Computed values

Ni₃Sn₄ [C2/m], [010]–[100] shear strain: +2.4%
functional: PET-OMat-S (machine-learned potential)
lowest optical phonon at the zone centre (negative if imaginary): 93.83 cm⁻¹

YAg2Si2 [I4/mmm]
functional: GGA-PBEsol
lowest optical phonon at the zone centre (negative if imaginary): 96.10 cm⁻¹

Ga3AlPAs3 [Pmm2]
functional: GGA-PBEsol
lowest optical phonon at the zone centre (negative if imaginary): 66.99 cm⁻¹

IrCu₃ [Pmm2]
functional: PET-MAD-S 1.6 (machine-learned potential)
lowest optical phonon at the zone centre (negative if imaginary): 86.08 cm⁻¹